Computed values

DFT-HSE06 gives Y2RuSi (Amm2) a density of states within about 0.2 eV of the Fermi level of 0.351 states/eV per atom and a mean Fermi velocity of 4.012 10⁵ m/s. DFT-r2SCAN gives Sc2InS (#166) a density of states within about 0.2 eV of the Fermi level of 0.472 states/eV per atom and a mean Fermi velocity of 4.463 10⁵ m/s. DFT (LDA) gives Sn3Se4Te2 (#8) (at 4.5 GPa) a density of states within about 0.2 eV of the Fermi level of 0.404 states/eV per atom. DFT-PBEsol gives rhombohedral LaCuO3 (-1% uniaxial strain along [11-20]) a density of states within about 0.2 eV of the Fermi level of 0.263 states/eV per atom, an energy relative to the unstrained cell of 0.413 meV/atom and a uniaxial stress, positive in tension of -1.118 GPa. DFT-HSE06 gives Sc2Ir3Pb2 (#160) a density of states within about 0.2 eV of the Fermi level of 0.256 states/eV per atom. DFT (LDA) predicts that Heusler MnNi2Sb (#225) (+1% uniaxial strain along [001]) has a density of states within about 0.2 eV of the Fermi level of 0.551 states/eV per atom, a mean Fermi velocity of 4.425 10⁵ m/s, a spin polarisation near the Fermi level of -12.11 % and a largest spin moment on one atom of 3.771 μB. r²SCAN+SOC gives Mo2Pd5Ir (#38) (+3.38% shear strain between [100] and [001]) a density of states within about 0.2 eV of the Fermi level of 0.726 states/eV per atom, an energy relative to the unstrained cell of 3.965 meV/atom and a shear stress of 2.553 GPa. SG4 predicts that HgAl8 (#139) (remark: doubtful) has a density of states within about 0.2 eV of the Fermi level of 0.326 states/eV per atom. DFT-HSE06 gives MgAgSn (#194) (remark: doubtful: it relaxed to a cell whose proportions differ from the given one's by over 8%) a density of states within about 0.2 eV of the Fermi level of 0.221 states/eV per atom. DFT-PBEsol predicts that Co2Sn2Ge (P-3m1) (on the lattice of Co2Al2Ge) has a density of states within about 0.2 eV of the Fermi level of 0.335 states/eV per atom. DFT-r2SCAN predicts that ordered Sn0.5Ge0.5Pb2 (#8) (-3% uniaxial strain along [010]) has a density of states within about 0.2 eV of the Fermi level of 0.200 states/eV per atom, an energy relative to the unstrained cell of 3.701 meV/atom and a uniaxial stress, positive in tension of -1.084 GPa. MS2 gives dhcp aluminium (+2.25% biaxial strain in the (0001) plane) a density of states within about 0.2 eV of the Fermi level of 0.392 states/eV per atom, a mean Fermi velocity of 13.04 10⁵ m/s, an energy relative to the unstrained cell of 7.168 meV/atom and a mean in-plane stress, positive in tension of 2.893 GPa. rev-vdW-DF2 predicts that rock-salt tantalum(IV) carbide (#225) has a density of states within about 0.2 eV of the Fermi level of 0.303 states/eV per atom and a mean Fermi velocity of 9.886 10⁵ m/s. DFT-r2SCAN gives In4GaP4Bi (#160) (-3% biaxial strain in the (0001) plane, other dimensions held) a density of states within about 0.2 eV of the Fermi level of 0.149 states/eV per atom, an energy relative to the unstrained cell of 22.95 meV/atom and a mean in-plane stress, positive in tension of -4.760 GPa. r²SCAN+rVV10+SOC predicts that the (110) TiPd2In surface (#225) (6.7 Å film) has a density of states within about 0.2 eV of the Fermi level of 0.775 states/eV per atom. TASK predicts that Ti2Cr (#139) has a density of states within about 0.2 eV of the Fermi level of 1.427 states/eV per atom and a mean Fermi velocity of 2.780 10⁵ m/s. DFT-HSE06 gives MgTiCuZn (#216) (+3% biaxial strain in the (110) plane, other dimensions held) a density of states within about 0.2 eV of the Fermi level of 0.432 states/eV per atom, a mean Fermi velocity of 5.341 10⁵ m/s, an energy relative to the unstrained cell of 18.31 meV/atom and a mean in-plane stress, positive in tension of 5.935 GPa. rMS-RPBEl gives Mg3GaSn4 (Pmmm) (+1% biaxial strain in the (001) plane) a density of states within about 0.2 eV of the Fermi level of 0.437 states/eV per atom. BEEF-vdW gives the (001) YCo4Sn2Ge4 surface (#121) (12.5 Å film) (remark: doubtful: the average over energy may be far from the value at the Fermi level itself, and can even change the other way) a density of states within about 0.2 eV of the Fermi level of 0.633 states/eV per atom. DFT-HSE06 gives ordered In0.5Ga0.5As (#166) (+0.75% biaxial strain in the (11-20) plane) a density of states within about 0.2 eV of the Fermi level of 0.461 states/eV per atom and a mean Fermi velocity of 8.508 10⁵ m/s. N12 predicts that the (10-11) PdNi2Si4 surface (#166) (12.6 Å film) has a density of states within about 0.2 eV of the Fermi level of 0.385 states/eV per atom. DFT (LDA) gives AuAs (Cmcm) a density of states within about 0.2 eV of the Fermi level of 0.361 states/eV per atom and a mean Fermi velocity of 6.523 10⁵ m/s. AM05 gives InAl5 (#47) (remark: doubtful) a density of states within about 0.2 eV of the Fermi level of 0.386 states/eV per atom. BLYP predicts that Sc3HfCd4 (#123) has a density of states within about 0.2 eV of the Fermi level of 1.163 states/eV per atom. DFT-r2SCAN gives LaCoO3 (P4/mbm) (remark: doubtful: the run may have ended in a false, metastable or unconverged electronic or spin state) a density of states within about 0.2 eV of the Fermi level of 0.621 states/eV per atom and a spin polarisation near the Fermi level of -72.45 %. DFT-PBEsol predicts that Mg4Au2In (#166) has a density of states within about 0.2 eV of the Fermi level of 0.345 states/eV per atom, a shear modulus (Hill average) of 21.37 GPa, a Young's modulus (Hill average) of 57.60 GPa, an elastic constant C11 of 105.0 GPa, an elastic constant C12 of 61.98 GPa and an elastic constant C13 of 36.99 GPa. DFT-r2SCAN predicts that SnSi2 (#74) (-1.5% biaxial strain in the (001) plane) has a density of states within about 0.2 eV of the Fermi level of 0.110 states/eV per atom, an energy relative to the unstrained cell of 4.350 meV/atom and a mean in-plane stress, positive in tension of -1.874 GPa. DFT-HSE06 gives Sc2SnSb (#63) a density of states within about 0.2 eV of the Fermi level of 0.286 states/eV per atom, a shear modulus (Hill average) of 37.62 GPa, a Young's modulus (Hill average) of 96.30 GPa, a Poisson's ratio (Hill average) of 0.280, a longitudinal speed of sound in a polycrystal of 4.689 km/s and a transverse speed of sound in a polycrystal of 2.592 km/s. DFT-HSE06 gives Zr3V3SiAs2 (P-62m) a density of states within about 0.2 eV of the Fermi level of 0.220 states/eV per atom, a spin polarisation near the Fermi level of -86.41 % and a largest spin moment on one atom of 1.884 μB. MGGAC gives C40 vanadium disilicide (#181) a density of states within about 0.2 eV of the Fermi level of 0.498 states/eV per atom. DFT (LDA) gives Hf2TaSe4Te2 (#156) a density of states within about 0.2 eV of the Fermi level of 0.382 states/eV per atom. AM05 gives AuCu (#221) (-2.4% biaxial strain in the (001) plane) a density of states within about 0.2 eV of the Fermi level of 0.295 states/eV per atom, a mean Fermi velocity of 10.92 10⁵ m/s and a mean in-plane stress, positive in tension of 0.135 GPa.